Computed values

1. TiGeO4 in P21/c: PET-MAD-S 1.6+D3(BJ) (machine-learned potential) volume of the conventional unit cell 117.3 Å³, number of atoms in the cell 12
2. cesium hexafluoronickelate(IV) in Fm$\bar{3}$m: PBE conventional cell volume 748.9 Å³, number of formula units Z 4
3. tribarium tungstate in I4/m: HSE06 volume of the unit cell 335.8 Å³, number of atoms in the cell 20
4. Mg$_3$WN$_4$ (magnesium tungsten nitride) in Pmn2$_1$: HSE06 conventional cell volume 205.1 Å³, number of atoms in the cell 16